| Crystal | Space group | Case | Method | Remark | Result |
|---|---|---|---|---|---|
| monoclinic InGa$_{3}$N$_{3}$As | Cm, monoclinic | biaxially strained by +2% in the (010) plane | GGA-PBEsol | - | lowest zone-center optical phonon frequency (negative if imaginary) 72.33 1/cm |
| Be2TeS | I-42d | electrons | HSE06 with spin–orbit coupling | - | maximum PF/τ at 300 K 8.2 ×10¹⁰ W/(m K² s); maximum PF/τ at 600 K 24 ×10¹⁰ W/(m K² s); maximum PF/τ at 900 K 41 ×10¹⁰ W/(m K² s) |
| amorphous Hf74La17Si9 oxide | - | - | r2SCAN+rVV10 | a learned potential made the glass | material density 8.27 g/cm3 |
| tetragonal CaCuMg$_{6}$O$_{8}$ | P4/mmm, tetragonal | - | r²SCAN | - | ΔH$_{f}$ -2.63 eV atom⁻¹ |
| triclinic C$_{10}$H$_{5}$ClF$_{2}$P$_{2}$OS | P-1, triclinic | - | mTASK | doubtful | directional harmonic mean hole mass ⟨1/m$_{h}$*⟩⁻¹ 3.393 m0 |
| Na2ReH9 | Pnma | - | r²SCAN | - | 5d-projected electron count per Re site in the occupied bands 6.1; centre of gravity of the occupied Re 5d states with respect to the top of the valence band -1.35 eV; 1s-projected electron count per H site in the occupied bands 1.2; centre of gravity of the occupied H 1s states with respect to the top of the valence band -1.42 eV |
| monoclinic Cu$_{2}$ZrTe$_{3}$ | C2/m, monoclinic | copper vacancy, 4i site, fractional coordinates 0.29, 0, 0.58, growth regime where this defect forms most readily | r2SCAN+rVV10 with HSE06 band edges | - | defect formation energy E^f for a mid-gap Fermi level 0.04 eV |
| Cd3Zn2TeSe4 | Imm2 | (152) surface | r2SCAN+rVV10 | - | depth of the conduction band minimum below the vacuum level in semilocal DFT 4.60 eV; surface ionisation energy I at the semilocal level 5.42 eV |
| hexagonal WSi$_{2}$ | P6$_{2}$22, hexagonal | - | r²SCAN | - | rms atomic displacement of tungsten per Cartesian direction at 298 K 0.046 angstrom; rms atomic displacement of silicon per Cartesian direction at 298 K 0.060 angstrom |
| Cu$_{1-x}$Au$_{x}$ (x = 0.746) | Fm-3m, cubic | statistically disordered mixed crystal | r²SCAN | - | E$_{mix}$ -6.2 meV atom⁻¹; alloy interaction parameter -0.033 eV per shared site; D$_{calc}$ 16.74 g/cm3; relative volume of mixing ΔV$_{mix}$/V$_{Vegard}$ 2.2 % |
| monoclinic HgGeSe | P2$_{1}$/m, monoclinic | - | r2SCAN+rVV10, from the optical spectrum | - | free-carrier plasma energy 3.18 eV |
| triclinic RbAgAuCl$_{6}$ | P1, triclinic | - | r2SCAN+rVV10 shifted to the HSE06 gap | - | static index of refraction (electronic only) 2.09; electronic contribution to the dielectric constant 4.38; 589 nm refractive index 2.54; optical anisotropy Δn in the long-wavelength limit 0.621; birefringence (λ = 589 nm) 1.031; direct-transition absorption onset at α = 1 × 10⁴ cm⁻¹ 1.66 eV |